With r²SCAN+U, we obtain for MgNb2V2O8 (C2) a G of 42.4 GPa, an elastic modulus of 111 GPa, a Poisson's coefficient ν of 0.31, a ρ_calc of 4.38 g/cm3, a B of 80.2 GPa and a universal anisotropy index (5G_V/G_R + K_V/K_R − 6) of 1.5.